{"formula": "tetragonal Mg-Ga-Sn compound MgGaSn2", "sg": "P4/mmm", "xc": "r²SCAN", "worst-axis resistivity scaling figure of merit ρ0 × λ [×10⁻¹⁶ Ω m²]": 9.54}
{"formula": "monoclinic Ta2SeS2", "sg": "P21/m", "xc": "r²SCAN", "worst-axis resistivity scaling figure of merit ρ0 × λ [×10⁻¹⁶ Ω m²]": 177}
{"formula": "ZrIrGa", "sg": "P-62m", "xc": "r²SCAN", "worst-axis resistivity scaling figure of merit ρ0 × λ [×10⁻¹⁶ Ω m²]": 28.6}
{"formula": "rhombohedral Y8NTe3S3", "sg": "R-3m", "xc": "r²SCAN+rVV10", "worst-axis resistivity scaling figure of merit ρ0 × λ [×10⁻¹⁶ Ω m²]": 139}
{"formula": "tetragonal SrPdPtGe2 (strontium palladium platinum germanide)", "sg": "I-4m2", "xc": "r²SCAN", "worst-axis resistivity scaling figure of merit ρ0 × λ [×10⁻¹⁶ Ω m²]": 15.1}
{"formula": "La2Ag", "sg": "I4/mmm", "xc": "r²SCAN", "worst-axis resistivity scaling figure of merit ρ0 × λ [×10⁻¹⁶ Ω m²]": 22.8, "spin polarization of the current [%]": -18}
{"formula": "hexagonal Ti-Pt-In compound Ti3Pt2In3", "sg": "P-62m", "xc": "r²SCAN", "worst-axis resistivity scaling figure of merit ρ0 × λ [×10⁻¹⁶ Ω m²]": 58.1, "spin polarization of the current [%]": 1}
{"formula": "tetragonal Sr-Mg-Ga compound SrMg8Ga4", "sg": "I4/mmm", "xc": "r²SCAN", "worst-axis resistivity scaling figure of merit ρ0 × λ [×10⁻¹⁶ Ω m²]": 19.7}
{"formula": "Ca3Cu4", "sg": "Cmcm", "xc": "r²SCAN", "worst-axis resistivity scaling figure of merit ρ0 × λ [×10⁻¹⁶ Ω m²]": 27.0}
{"formula": "Th2PuS3", "sg": "C2/m", "xc": "r²SCAN", "worst-axis resistivity scaling figure of merit ρ0 × λ [×10⁻¹⁶ Ω m²]": 38.1}
{"formula": "orthorhombic Ni2Se2BrCl", "sg": "Pmm2", "xc": "r²SCAN+rVV10", "worst-axis resistivity scaling figure of merit ρ0 × λ [×10⁻¹⁶ Ω m²]": 62.6}
{"formula": "monoclinic La-Co-In compound La4Co2In5", "sg": "P2/m", "xc": "r²SCAN", "worst-axis resistivity scaling figure of merit ρ0 × λ [×10⁻¹⁶ Ω m²]": 30.0, "spin polarization of the current [%]": 19}